First-principles data

MgZn2O3 [I-4m2], +1.2% biaxial strain in the (001) plane; PBEsol; lowest zone-center optical phonon frequency (negative if imaginary): 121.2 cm-1
pyrite-type palladium diarsenide; PET-OMat-S (machine-learned potential); lowest zone-center optical phonon frequency (negative if imaginary): 92.99 cm-1
tetragonal palladium oxide [P4_2/mmc, no. 131], at 10 GPa; PBE; lowest zone-center optical phonon frequency (negative if imaginary): 153.3 cm-1
HfZrCO [P3m1, no. 156]; PBEsol; lowest zone-center optical phonon frequency (negative if imaginary): 158.3 cm-1; phonon-limited in-plane resistivity ρ_ab at room temperature: 55.81 μΩ·cm; c-axis electron-phonon resistivity at room temperature: 29.50 μΩ·cm; electron-phonon coupling constant λ: 0.450; electron mean free path at room temperature: 6.141 nm